When Pd6AuPt [P4/mmm] is calculated with PBEsol+DMFT, the Sommerfeld coefficient is 33.736 mJ/(mol K²).
We ran PBEsol+DMFT on rutile VO2 [P42/mnm] and found that its Sommerfeld coefficient is 20.853 mJ/(mol K²).
We ran PBEsol+DMFT on CoNi5 [P4/mmm] (+0.5% biaxial strain in the (001) plane) and found that its Sommerfeld coefficient is 119.22 mJ/(mol K²).
In the lab, unstrained TiB2 (P6/mmm) shows a Sommerfeld coefficient of 1.401 mJ/(mol K²). When hexagonal TiB$_2$ (applied [1-100]–[11-20] shear of +1.12%) is calculated with PBEsol+DMFT, the Sommerfeld coefficient is 1.008 mJ/(mol K²).
We ran PBEsol+DMFT on Ru2C [Pnnm] and found that its Sommerfeld coefficient is 8.724 mJ/(mol K²).
When CaPdSn2 [Cmcm] is calculated with PBEsol+DMFT, the Sommerfeld coefficient is 2.856 mJ/(mol K²).
When TiZrAl4 [F-43m] is calculated with PBEsol+DMFT, the Sommerfeld coefficient is 3.024 mJ/(mol K²).
When NbCoSe$_2$ [P-4m2] ((001) in-plane biaxial strain of +3.6%, no out-of-plane cell relaxation) is calculated with PBEsol+DMFT, the Sommerfeld coefficient is 14.784 mJ/(mol K²).
When ScZrRuCo [F-43m] is calculated with PBEsol+DMFT, the Sommerfeld coefficient is 5.652 mJ/(mol K²).
We ran PBEsol+DMFT on PtNi$_2$CuRu$_4$ [P4mm] and found that its Sommerfeld coefficient is 28.824 mJ/(mol K²).
When MgNb$_2$C [R-3m] is calculated with PBEsol+DMFT, the Sommerfeld coefficient is 6.760 mJ/(mol K²).
When the LaRu$_2$Sb$_2$ (101) surface [I4/mmm] (slab thickness = 4.1 Å) is calculated with PBEsol+DMFT, the Sommerfeld coefficient is 19.070 mJ/(mol K²).
We ran PBEsol+DMFT on TiAu$_5$ [Cmmm] (5 GPa) and found that its Sommerfeld coefficient is 19.674 mJ/(mol K²).
When NbS2 (phase not stated) is measured, the Sommerfeld coefficient is 10.71 mJ/(mol K²). When NbS$_2$ [R-3m] is calculated with PBEsol+DMFT, the Sommerfeld coefficient is 5.109 mJ/(mol K²).
We ran PBEsol+DMFT on Cu$_2$CoSn [F-43m] (at the lattice parameters of Au$_2$CoSn) and found that its Sommerfeld coefficient is 145.04 mJ/(mol K²).
When Ru$_2$AgCu$_3$ [Pm] is calculated with PBEsol+DMFT, the Sommerfeld coefficient is 27.522 mJ/(mol K²).
We ran PBEsol+DMFT on B11 TiAg [P4/nmm] and found that its Sommerfeld coefficient is 1.952 mJ/(mol K²).
We ran PBEsol+DMFT on ZrTiSi [I4/mmm] and found that its Sommerfeld coefficient is 8.271 mJ/(mol K²).
When TaRuCoMg [F-43m] is calculated with PBEsol+DMFT, the Sommerfeld coefficient is 1.744 mJ/(mol K²).
When CuNi [P-6m2] (m/n superlattice, m = 3, n = 3) is calculated with PBEsol+DMFT, the Sommerfeld coefficient is 20.14 mJ/(mol K²).
When WMo$_3$ [C2/m] is calculated with PBEsol+DMFT, the Sommerfeld coefficient is 5.496 mJ/(mol K²).
When NbPdAl [I4mm] is calculated with PBEsol+DMFT, the Sommerfeld coefficient is 2.565 mJ/(mol K²).
When Sn3TiS2Se3 [P3m1] is calculated with PBEsol+DMFT, the Sommerfeld coefficient is 9.792 mJ/(mol K²).
We ran PBEsol+DMFT on MoPtGa [Cmmm] (+1% uniaxial strain parallel to [100]) and found that its Sommerfeld coefficient is 4.356 mJ/(mol K²).